{"formula": "Tl₂CrTi₂S₆", "sg": "P1̄, #2", "xc": "r²SCAN", "mean electron effective mass [electron masses]": 1.70}
{"formula": "RuRhSn₄", "sg": "I422, #97", "xc": "r²SCAN+D3(BJ)", "volume [Å³ per atom]": 19}